DFT results

* Ca6CrN5 [P63/mcm]: r²SCAN energy separation to the next valence band of the same spin 0.00 eV
* ordered AgGaS₁.₅Se₀.₅ [#5]: PET-OMAD-S (machine-learned potential) lowest zone-center optical phonon frequency (negative if imaginary) 26.51 1/cm
* Sr₇H₁₂Br₂ [#174], substitutional tellurium impurity at the bromine site (TeBr) (23-fold site), 1 in 4: r²SCAN lattice parameter a 10.04 Å, lattice constant c 4.061 Å, mean dopant–neighbour distance over the 23 closest atoms 3.521 Å, change in cell volume per atom 1.320 %
* catamarcaite Cu₆GeWS₈: r²SCAN electron Fröhlich coupling constant 0.162, electron polaron stabilization energy 5.9 meV, conduction-band polaron mass 0.31 m0, hole Fröhlich parameter α_h 0.333, hole polaron binding energy 12 meV, m* (hole polaron) 1.5 m0
* BaSe₂S [#113]: HSE06 + SOC S_undoped(900 K) -609 μV/K
* CaAgSn [#187]: r²SCAN plasma frequency 4.70 eV, Fermi velocity v_F (rms) 10.0 ×10⁵ m/s, bulk resistivity × electron mean free path 23.7 ×10⁻¹⁶ Ω m², ω_p,min 3.14 eV, maximum plasma energy ħω_p 6.83 eV, ρλ along the most favorable axis 12.0 ×10⁻¹⁶ Ω m²
* C₈H₅NO₆ [#15]: r2SCAN+rVV10 shear modulus of elasticity 8.6 GPa, E-modulus 22.0 GPa, Poisson's ratio ν 0.29, calculated density 1.69 g/cm³, modulus of hydrostatic compression 15.0 GPa, universal elastic anisotropy (A_U) 8.4
* bcc Nb(110)/orthorhombic YBO₃(100) interface: r2SCAN+rVV10 with HSE06 band edges (remark: this method failed a lab check: a barrier's change between two metals on one substrate) n-type barrier height 2.35 eV, p-type barrier height 4.77 eV
* Nb₃Se₅Cl₇ [#11]: r2SCAN+rVV10 elastic modulus c11 19.5 GPa, elastic modulus c12 10.7 GPa, elastic modulus c13 12.7 GPa, elastic modulus c22 87.8 GPa, elastic modulus c23 12.6 GPa, elastic modulus c33 28.5 GPa
* V₃Cu [#65], at 10 GPa: PBEsol lowest zone-center optical phonon frequency (negative if imaginary) 102.4 1/cm
* KHg₂PdBr₈ [#2]: HSE06 maximum absolute site-projected moment within Pd spheres 0.52 μ_B, maximum absolute site-projected moment within Br spheres 0.14 μ_B
* HfRhAl₅ [#123]: r²SCAN C_abs/V of a small sphere in water (400–700 nm) 14 μm²/μm³, C_abs/V of a small sphere in water (700–1350 nm) 6.5 μm²/μm³
* MgZnSeS [P3m1], holes: HSE06 + SOC thermoelectric power (TEP) at 900 K with doping of 1e+18 per cubic centimetre 703 μV/K, thermoelectric power (TEP) at 900 K with doping of 1e+19 per cubic centimetre 505 μV/K, thermoelectric power (TEP) at 900 K with doping of 1e+20 per cubic centimetre 313 μV/K, thermoelectric power (TEP) at 900 K with doping of 1e+21 per cubic centimetre 151 μV/K
* Ta₃SeI₇ [#186]: r2SCAN + SOC valence-band spin splitting Δ_v 0.00 meV, conduction-band spin splitting 0.00 meV, k-linear conduction-band spin-splitting coefficient 0.10 eV Å
* TaS₂ (tantalum(IV) sulfide) [#166]: r2SCAN+rVV10 net magnetic moment μ 0.00 μB/atom
* SrBi₂TiO₆ [#146], at 6 GPa: r²SCAN directional harmonic mean hole mass ⟨1/m_h*⟩⁻¹ 2.605 m0